Simulation summary

Task: estimate the r²SCAN result for the (001) surface of V3Mn2Ru in P4/mmm (ending in V over Mn, V and Mn and, on the other side, ending in Ru over V).
Answer: mean surface energy 2.72 J/m² and mean tensile surface stress averaged over directions 2.1 N/m

Q: What does r²SCAN give for the (10-11) surface of Hf2GaC in R-3m (ending in Ga over Hf and, on the other side, ending in Hf over C)?
A: The mean surface energy is 2.36 J/m² and the mean tensile surface stress averaged over directions is 0.9 N/m.

Q: What does r²SCAN give for a (001)-oriented surface of Mn3O(PO4)3 in P21/m, no. 11 (outermost layer half a plane of O, subsurface O, 2 O, Mn, P, P, Mn, 2 O, O, 2 O, O, P, MnO2, OP, 3 O, O, 2 Mn, O, 3 O, OP, MnO2, P, O, 2 O, O, 2 O, Mn, P, P, Mn, 2 O, O, 2 O and O and, on the other side, outermost layer half a plane of O, subsurface O, P, MnO2, OP, 3 O, O, 2 Mn, O, 3 O, OP, MnO2, P, O, 2 O, O, 2 O, Mn, P, P, Mn, 2 O, O, 2 O, O, P, MnO2, OP, 3 O, O, 2 Mn, O, 3 O, OP, MnO2, P, O, 2 O and O)?
A: The mean surface energy is 0.69 J/m² and the mean tensile surface stress averaged over directions is 1.2 N/m.

Task: estimate the r²SCAN result for a (0001)-oriented surface of HoCuPb in P63mc, no. 186 (outermost layer half a plane of Ho, subsurface Cu and, on the other side, outermost layer half a plane of Ho, subsurface Pb).
Answer: mean surface energy 1.40 J/m² and mean tensile surface stress averaged over directions 0.1 N/m